Simulation summary

La6Co13In in I4/mcm was studied in r2SCAN, where its cell volume (80 atoms) equals 1526 Å³ and its volume per atom equals 19.07 Å³. AgCuIn2 in No. 25 was studied in PBEsol, where its volume of the unit cell equals 74.59 Å³ and its number of formula units Z equals 1. Within r2SCAN, BaSc3Ru2Ge in P4/nmm is found to have a volume of the unit cell of 305.2 Å³ and a number of formula units Z of 2. Mo3Ta in No. 65 was studied in LAK, where its volume of the conventional unit cell equals 135.3 Å³ and its number of atoms in the cell equals 8. Within HSE06, CeCl7Re in No. 131 is found to have a unit cell volume (Z = 2) of 637.7 Å³. Within r2SCAN, Rh2Sb2Sr in No. 139 is found to have a conventional cell volume of 228.5 Å³ and a number of atoms in the cell of 10. LiZn5 in P-62m was studied in PET-MAD-S 1.6 (machine-learned potential), where its unit cell volume (Z = 1) equals 82.81 Å³ and its volume per atom equals 13.80 Å³. Au2TiMoO6 in P4/mmm was studied in PBEsol+U, where its conventional cell volume equals 118.7 Å³, its number of formula units Z equals 1 and its volume per atom equals 11.87 Å³. LuIrIn in P-62m was studied in r2SCAN, where its unit cell volume equals 183.2 Å³, its number of formula units Z equals 3 and its volume per atom equals 20.36 Å³. Within r2SCAN+rVV10, RbTiCl3 in P63/mmc is found to have a unit cell volume of 254.3 Å³ and a number of atoms in the cell of 10. Ca3AlSb3 in Pnma was studied in r2SCAN+rVV10, where its cell volume equals 819.8 Å³, its number of atoms in the cell equals 28 and its volume per atom equals 29.28 Å³. C2Mn6NbTa5 in No. 109 was studied in r2SCAN, where its unit cell volume equals 785.7 Å³ and its number of formula units Z equals 4.